Calculated properties

- Sb solute in Ti at 450 K: r²SCAN free energy of grain boundary segregation -0.360 eV, ΔE_seg (deepest site) -0.421 eV, volume change per solute atom 2.663 Å^3
- Os in Ir at 400 K: r²SCAN free energy of grain boundary segregation -0.075 eV, ΔE_seg (deepest site) -0.106 eV, volume change per solute atom -0.210 Å^3